We ran r²SCAN+D3(BJ)-ATM on the (001) surface of NbGa (I41/amd) (9.8 Å film) (remark: doubtful) and found that its work function Φ is 4.05 eV.

When the (101) surface of tetragonal Cu4Ga2ScTi (No. 123) (outermost layer Cu, subsurface ScTi) is calculated with r²SCAN, the work function Φ is 3.70 eV.

We ran r²SCAN on the (20-21) surface of hexagonal B8CaHf3 (No. 191) and found that its work function Φ is 3.81 eV.

When the (102) surface of Fe2Pt (I4/mmm) is calculated with r²SCAN, the work function Φ is 4.51 eV.

We ran r²SCAN on the (102) surface of CaHf2N3 (Fddd) and found that its work function Φ is 1.84 eV.

When the (100) surface of cubic CaInSrZn (No. 216) (outermost layer half a layer of SrCa, subsurface ZnIn) is calculated with r²SCAN, the work function Φ is 2.72 eV.

When the (11-20) surface of hexagonal Sc5Te3 (No. 193) is calculated with r²SCAN, the work function Φ is 3.72 eV.

When the (110) surface of IrRhCoAl3 (P4mm) (8.3 Å film) is calculated with LDA (remark: doubtful), the work function Φ is 5.21 eV.